Calculated properties

r²SCAN+rVV10 gives Y9In3N2 in P-3m1 an elongation of the equilibrium shape of 1, a flatness of the equilibrium shape of 1.08, a share of the equilibrium shape on its main form of face of 35 %, a mean surface energy of the equilibrium shape of 1.273 J/m², a formation energy of a 5 nm particle of -0.695 eV per atom and a sphericity of the equilibrium shape of 0.95.
r²SCAN gives Ba3BP3O12 in Ibca an elongation of the equilibrium shape of 1.83, a flatness of the equilibrium shape of 1.105, a share of the equilibrium shape on its main form of face of 42 %, a mean surface energy of the equilibrium shape of 0.42 J/m², a formation energy of a 5 nm particle of -2.907 eV per atom and a sphericity of the equilibrium shape of 0.77.